BNbO4 (I-4, No. 82) (at the lattice parameters of BVO4) was studied in DFT (PBEsol), where its frequency of the lowest Γ-point optical mode (negative values denote imaginary frequencies) equals 84.64 cm-1.

Within PET-OMAD-S (machine-learned potential), MgZr3N (Pmmm, No. 47) (biaxially strained by -3.6% in the (100) plane) is found to have a frequency of the lowest Γ-point optical mode (negative values denote imaginary frequencies) of 143.0 cm-1.

PdCu4Ni2 (P-1, No. 2) was studied in PET-OMat-S (machine-learned potential), where its frequency of the lowest Γ-point optical mode (negative values denote imaginary frequencies) equals 132.8 cm-1.

Cd3Se2Te (P3m1) was studied in DFT (PBEsol), where its frequency of the lowest Γ-point optical mode (negative values denote imaginary frequencies) equals 27.15 cm-1.

ordered Mg0.5Cd0.5Se (Pmn21, No. 31) was studied in r2SCAN meta-GGA, where its frequency of the lowest Γ-point optical mode (negative values denote imaginary frequencies) equals 40.03 cm-1.

Within HSE06+D3(BJ), ZrTi2Se6 (P-3m1, No. 164) is found to have a frequency of the lowest Γ-point optical mode (negative values denote imaginary frequencies) of 32.38 cm-1.

Hf2ZrS2Se4 (C2/m, No. 12) (biaxially strained by -2% in the (001) plane) was studied in r²SCAN+D3(BJ), where its frequency of the lowest Γ-point optical mode (negative values denote imaginary frequencies) equals 55.70 cm-1.

Within rVV10, ZnN6 (P21/c) (+1.5% biaxial strain in the (100) plane) is found to have a frequency of the lowest Γ-point optical mode (negative values denote imaginary frequencies) of 29.81 cm-1.

Within r2SCAN meta-GGA, Sr4NiPtCu2P4 (Imm2, No. 44) (biaxially strained by -1% in the (001) plane) is found to have a frequency of the lowest Γ-point optical mode (negative values denote imaginary frequencies) of 80.49 cm-1.

Within DFT (PBEsol), SnSi8C (R3m, No. 160) is found to have a frequency of the lowest Γ-point optical mode (negative values denote imaginary frequencies) of 52.31 cm-1.

Within DFT (PBEsol), Sr2SiGeO6 (Fm-3m, No. 225) is found to have a frequency of the lowest Γ-point optical mode (negative values denote imaginary frequencies) of 114.4 cm-1, an average electronic part of the relative permittivity of 4.314, a direction-averaged n(0) of 2.077 and a Δn (n_e − n_o) of 0.000.

Within r²SCAN+rVV10, 1T-GeI2 (biaxially strained by -0.75% in the (0001) plane) is found to have a frequency of the lowest Γ-point optical mode (negative values denote imaginary frequencies) of 64.40 cm-1.

Within MACE-MPA-0+D3(BJ) (machine-learned potential), Li2H6PtO6 (P-3, No. 147) (biaxially strained by -0.75% in the (0001) plane) is found to have a frequency of the lowest Γ-point optical mode (negative values denote imaginary frequencies) of 179.0 cm-1.

Pd2Cu3Au3 (P2/m, No. 10) was studied in EAM (force field), where its frequency of the lowest Γ-point optical mode (negative values denote imaginary frequencies) equals 45.90 cm-1.

Within DFT (PBEsol), InNi2Sn (P4/mmm, No. 123) is found to have a frequency of the lowest Γ-point optical mode (negative values denote imaginary frequencies) of 40.69 cm-1.

Within r2SCAN meta-GGA, CaZnOS (P63mc, No. 186) is found to have a frequency of the lowest Γ-point optical mode (negative values denote imaginary frequencies) of 70.52 cm-1.